Pb2SnF6 (Cmcm) by r²SCAN+rVV10 -> net magnetic moment 0.00 μB per formula unit